First-principles data

[r²SCAN] FeBiSe [Pbca]: electrons per atom (filled shells, Se 4p) = 4.7, band centre from the Fermi level (filled shells, Se 4p) = -3.98 eV
[r2SCAN+U and HSE06] Mo2ScCaO8 [I-4]: highest polar longitudinal frequency = 887 cm-1
[HSE] Al2CuPd [P4/mmm]: density of states within about 0.4 eV of the Fermi level = 0.168 states/eV per atom
[GGA-PBEsol] Ti8CN4 [R-3m], neutral N vacancy defect (Vac(N)) (site 1 of 2), 26 atoms per supercell, pure elements as reference: formation energy = 4.2 eV
[GGA-PBEsol] rynersonite (Ta2CaO6): calculated band gap = 3.6 eV [lab value: Ta2CaO6 (phase not stated): band gap = 4.0 eV]
[r²SCAN] Au2AgY3 [P4/mmm]: interband ε2 (3 eV) = 6.2, interband ε2 (5 eV) = 6.3
[r²SCAN] Al2TiSi [I4/mmm]: volume = 15 Å³/atom
[r2SCAN+rVV10] Ho2PoS2(011) [Immm] (remark: 4f levels left out): surface ionization energy = 5.5 eV
[HSE] Bi6YLa5 [C2/m]: calculated band gap = 0.0 eV
[r²SCAN] SnAu3Ca2 [Fmmm]: nearest neighbours (Au–Sn) = 2.70 Å, nearest neighbours (Ca–Au) = 3.24 Å
[r²SCAN] PdSb2O6 [P4_2/mnm]: mean phonon frequency = 375 cm-1, Debye temperature of the mean phonon frequency = 719 K, widest phonon gap = 60 cm-1, zero point energy = 69.7 meV/atom, isochoric specific heat at 298 K = 0.376 J/(g K)
[HSE12s] Ir2YLaB2N2 [P4mm]: calculated band gap = 0.0 eV
[r²SCAN] GeBiSbSe4, sheet: calculated band gap = 0.8 eV
[r²SCAN] L21 GaTaFe2: electrons per atom (filled shells, Fe 3d) = 6.8, band centre from the Fermi level (filled shells, Fe 3d) = -2.01 eV, electrons per atom (filled shells, Ta 5d) = 4.1, band centre from the Fermi level (filled shells, Ta 5d) = -2.57 eV, electrons per atom (filled shells, Ga 4s) = 1.1, band centre from the Fermi level (filled shells, Ga 4s) = -7.66 eV
[r²SCAN] OsNdSi3 [I4mm]: plasma frequency = 4.27 eV, rms Fermi velocity = 5.94 ×10⁵ m/s, resistivity times mean free path = 17.4 ×10⁻¹⁶ Ω m², lowest plasma frequency = 3.85 eV, highest plasma frequency = 4.99 eV, resistivity times mean free path along best axis = 12.4 ×10⁻¹⁶ Ω m²
[r2SCAN+rVV10] In (110) [I4/mmm] on Bi2O2S (021) [Pnnm] (remark: this method failed a lab check: work of separation): work of separation = 0.67 J/m²
[HSE06 with spin–orbit coupling] TaScSr2S6 [P2_1/c], conduction electrons: Seebeck coefficient at 600 K (doping 1e+18 per cm³) = -650 μV/K, Seebeck coefficient at 600 K (doping 1e+19 per cm³) = -452 μV/K, Seebeck coefficient at 600 K (doping 1e+20 per cm³) = -260 μV/K, Seebeck coefficient at 600 K (doping 1e+21 per cm³) = -88 μV/K
[HSE] MoN [P6_3/mmc], biaxially strained by +2.4% in the (11-20) plane: lowest optical phonon at the zone centre (negative if imaginary) = 103.7 cm⁻¹
[r²SCAN] Sc4GeSe3 [I4/mmm]: resistivity rise at 300 K = 0.37 % per K, resistivity at 77 K = 3.1 μΩ cm, resistivity of 8nm wire along best of three axes at 300 K = 34 μΩ cm, current weighted mean free path at 300 K = 7.1 nm, Drude lifetime at 300 K = 11 fs, electronic thermal conductivity by Wiedemann Franz at 300 K = 30 W/(m K)
[r²SCAN] Al5PdTi [P4/mmm]: mean interband ε2 from 800 to 2500 nm = 23
[r²SCAN] Ni4RuSi10 [R-3m]: bulk modulus = 165 GPa
[r2SCAN+rVV10] BeRb2GeSe4 [Fddd]: mean Bader charge (Rb) = 0.83 e, mean Bader charge (Be) = 1.63 e, mean Bader charge (Ge) = 1.07 e, mean Bader charge (Se) = -1.09 e
[GGA-PBEsol] Mn4Sc4SiGe3 [Pm] (remark: not the ground state): volume = 16 Å³/atom
[HSE] AuSeO3Cl [P-1], Cl-on-O antisite defect (Cl(O)), Wyckoff position 2i (0.34, 0.65, 0.05) (remark: further charges may be stable): transition level above valence band (+1/0) = 2.01 eV, transition level below conduction band (+1/0) = 0.75 eV
[r²SCAN] RuMg2La [Pnma]: quadrupole coupling size (Mg) = 10.6 MHz, highest NQR line (Mg) = 2.93 MHz, field gradient Vzz (Ru) = 14.5 ×10²¹ V/m², field gradient's asymmetry (Ru) = 0.18, quadrupole coupling size (Ru) = 161 MHz, highest NQR line (Ru) = 48.0 MHz
[r²SCAN] Rh5Sc2B2P [P4/mbm]: mean interband ε2 from 800 to 2500 nm = 26
[r²SCAN] AlPt2Ba [Pmmn]: elastic constant (C44) = 18.2 GPa, elastic constant (C55) = 13.4 GPa, elastic constant (C66) = 33.7 GPa
[r²SCAN] FeNi2Ir [P4/mmm]: unscreened plasma energy of free electrons = 5.66 eV, least unscreened plasma energy over polarisations = 5.55 eV, lowest plasmon = 23.91 eV, plasmonic quality −ε1/ε2 at 633 nm = 0.20, sunlight absorbed by an opaque piece = 32 %, daylight through a 10 nm film = 13 %
[r²SCAN] Sr2Pd4GeAs3 [P-4m2]: field gradient Vzz (Sr) = -1.18 ×10²¹ V/m², field gradient's asymmetry (Sr) = 0.82, quadrupole coupling size (Sr) = 8.69 MHz, highest NQR line (Sr) = 1.37 MHz, field gradient Vzz (Ge) = -11.7 ×10²¹ V/m², field gradient's asymmetry (Ge) = 0.00
[GGA-PBEsol] MgSnPBi [I2_12_12_1]: shear modulus (Hill average) = 16.37 GPa, Young's modulus (Hill average) = 43.44 GPa, Poisson's ratio (Hill average) = 0.327, longitudinal speed of sound in a polycrystal = 3.462 km/s, transverse speed of sound in a polycrystal = 1.755 km/s, elastic Debye temperature = 188.7 K
[r²SCAN] TiZrMg2 [P4mm]: states at the Fermi level per eV per atom of its element (Zr 4d) = 0.57, states at the Fermi level per eV per atom of its element (Ti 3d) = 1.00
[r2SCAN+rVV10] ZnRhSrBa [R3m]: electrons per atom (filled shells, Ba 5p) = 6.0, band centre from the Fermi level (filled shells, Ba 5p) = -14.08 eV, electrons per atom (filled shells, Rh 4d) = 9.0, band centre from the Fermi level (filled shells, Rh 4d) = -1.93 eV, electrons per atom (filled shells, Zn 3d) = 10, band centre from the Fermi level (filled shells, Zn 3d) = -7.24 eV